DFT results

Q: What does r²SCAN give for Au-197 Mossbauer data on cubic PtAuBi (#216)?
A: The Mössbauer quadrupole splitting of gold is 0.00 mm/s.